* In₂Sb₄N₃P₃ (P3m1): rVV10 unit cell volume (Z = 1) 277.8 Å³
* Nb3FeCu (Fmmm): PET-OMat-S (machine-learned potential) unit cell volume (40 atoms) 647.3 Å³
* Rb₂InBiI₆ (R-3): PET-MAD-S 1.6 (machine-learned potential) unit cell volume (hexagonal axes, Z = 3) 1440 Å³
* Fe3Co2Ni (P-3m1): EAM (force field) unit cell volume (Z = 1) 68.54 Å³
* Bi₂PbSnO₆ (Pmm2): SevenNet-l3i5 (machine-learned potential) unit cell volume 174.3 Å³, number of atoms in the cell 10
* Ba₃SrAu₂O (Cmme): PBEsol unit cell volume (28 atoms) 857.8 Å³
* Hf6CrSn2 (P-62m): MACE-MPA-0 (machine-learned potential) unit cell volume (9 atoms) 187.7 Å³
* B19 MoIr (Pmma): PET-MAD-S 1.6 (machine-learned potential) unit cell volume (4 atoms) 59.14 Å³, volume per atom 14.79 Å³
* Co3Al (Pmmn): MACE-MPA-0 (machine-learned potential) unit cell volume 91.67 Å³, number of atoms in the cell 8, volume per atom 11.46 Å³
* W₃IrB₃ (Cmcm): r2SCAN unit cell volume (28 atoms) 309.4 Å³
* Ti5MnSn3 (P63/mcm): r2SCAN unit cell volume 321.3 Å³, number of formula units Z 2
* Heusler LiNi₂Ge (Fm-3m): r2SCAN unit cell volume 177.1 Å³, number of atoms in the cell 16